DFT results

Calculations on a-SiO2/largely crystalline HfO2 with a mixed DyO_x–ZrO_x layer (75% Dy, 25% Zr) with r2SCAN (remark: a learned potential made the glass) yield a threshold shift of -0.361 V, an added thickness of 2.553 Å and an energy per cation from its crystalline oxide of -0.005 eV.